DFT results

crystal, space group, functional, real part ε_1 of the complex permittivity for 633 nm light, imaginary part of the dielectric function at 633 nm
NbRhZn2, Pmmn, DFT-r2SCAN, -0.85, 24